First-principles data

We ran r2SCAN+rVV10 on Ni₂LaSbN (space group Cmcm) and found that its cell volume is 322.1 Å³ and its number of formula units Z is 4.
We ran r2SCAN meta-GGA on scandium zirconium gallium nitride (ScZrGaN) (space group P6₃mc) and found that its cell volume is 127.5 Å³ and its number of atoms in the cell is 8.
When gallium sesquioxide (space group Pbca) is calculated with r2SCAN meta-GGA, the cell volume is 380.8 Å³ and the number of formula units Z is 8.
When SbSiN (space group Pca2₁) is calculated with r2SCAN meta-GGA, the cell volume (Z = 4) is 267.8 Å³ and the volume per atom is 22.32 Å³.
We ran GGA-PBEsol on palladium boride (Pd₂B) (space group Pnnm) and found that its cell volume (6 atoms) is 74.52 Å³.
When ordered Zr₂Sn₀.₇₅Ge₀.₂₅ (space group P422) is calculated with r2SCAN+rVV10, the cell volume is 264.1 Å³ and the number of atoms in the cell is 12.
When intermetallic MnFe₃Pd₂Co₂ (space group P4mm) is calculated with PET-OMat-S (machine-learned potential), the cell volume (8 atoms) is 103.2 Å³.
When lithium indium iodide (LiInI₂) (space group I4/mcm) is calculated with r2SCAN+rVV10, the cell volume is 515.8 Å³ and the number of formula units Z is 4.
When intermetallic NbPt (space group P4/nmm) is calculated with DFT-LDA, the cell volume is 63.21 Å³ and the number of formula units Z is 2.
When intermetallic Ti₄Zn₂AlGa₅ (space group Cm) is calculated with PET-OMAD-S (machine-learned potential), the cell volume is 359.0 Å³ and the number of formula units Z is 2.
When TlHF₂ (space group P6₃/mmc) is calculated with SevenNet-0 (machine-learned potential), the cell volume (8 atoms) is 159.8 Å³.
When magnesium rhodium nitride (MgRhN) (space group P4₂/mmc) is calculated with r2SCAN meta-GGA, the cell volume is 79.77 Å³ and the number of formula units Z is 2.